Computed values

formula, symmetry, theory, result
K3La2Cd4As3Se4, P-3m1, DFT-r2SCAN, volume of the conventional unit cell (Z = 1) 471.5 Å³
PdPtAgBi intermetallic, F-43m, DFT-r2SCAN, unit cell volume 293.1 Å³; number of formula units Z 4; volume per atom 18.32 Å³
InTe (indium telluride), Fmm2, rev-vdW-DF2, cell volume V 586.2 Å³; number of atoms in the cell 16
La2ZnSn intermetallic, Fm-3m, DFT-r2SCAN, cell volume 462.7 Å³; number of formula units Z 4
Ho3Os4Si13, Pm-3n, DFT-r2SCAN, volume of the conventional unit cell (Z = 2) 672.4 Å³
laitakarite (Bi4Se3), R-3m, r2SCAN+D3(BJ)-ATM, unit cell volume (hexagonal axes) 647.5 Å³; number of atoms in the cell 21; volume per atom 30.83 Å³
Os3ReO8, Immm, DFT-r2SCAN, cell volume V 259.4 Å³; number of atoms in the cell 24
InTiGa2 intermetallic, P4/mmm, DFT-HSE06, volume of the conventional unit cell (4 atoms) 69.70 Å³
Sc2Zr5O10Se2S, R3m, r2SCAN+rVV10, "volume of the conventional unit cell (hexagonal axes, Z = 3) 818.4 Å³"
BaAg2MnSe4, I222, DFT-r2SCAN, volume of the conventional unit cell (Z = 2) 414.3 Å³
Zr6Ni7Sn6 intermetallic, C222, DFT-r2SCAN, unit cell volume (38 atoms) 695.8 Å³
TaNbWSe6, Cm, PBE+D3(BJ), unit-cell volume (18 atoms) 370.2 Å³; volume per atom 20.57 Å³
SrScN2 (strontium scandium nitride), R-3m, DFT-r2SCAN, cell volume V (hexagonal axes) 174.1 Å³; number of atoms in the cell 12; volume per atom 14.51 Å³
L12 HfRh3, -, PBE+SOC, unit cell volume (4 atoms) 61.06 Å³; volume per atom 15.27 Å³
Na3Ag3As2 (sodium silver arsenide), R-3m, DFT-HSE06, "unit cell volume (hexagonal axes, Z = 3) 569.9 Å³"
PdGa5 intermetallic, I4/mcm, DFT-r2SCAN, unit cell volume (Z = 4) 410.6 Å³
InGa2Al2P5 (indium gallium aluminum phosphide), I-4m2, DFT-PBEsol, cell volume V 424.8 Å³; number of formula units Z 2; volume per atom 21.24 Å³
HfZrIr intermetallic, Pnma, DFT-r2SCAN, conventional cell volume 242.4 Å³; number of atoms in the cell 12
Y5Cu2Ga, I4/mcm, DFT-r2SCAN, volume of the conventional unit cell (Z = 4) 782.4 Å³
V2W3C2N3, P-6m2, DFT-PBEsol, unit cell volume 95.83 Å³; number of atoms in the cell 10
Cs3Nb2AsSe11, Cc, r2SCAN+D4, cell volume 2177 Å³; number of formula units Z 4
Co3Pt2Cu3, P4mm, PET-OMat-S (machine-learned potential), volume of the unit cell (8 atoms) 100.6 Å³
CaPdNiP2, I-4m2, DFT-PBEsol, unit-cell volume (10 atoms) 151.0 Å³
Li2Ta5Os3Ir3Al2Sn3, C2, DFT-r2SCAN, unit-cell volume 598.7 Å³; number of formula units Z 2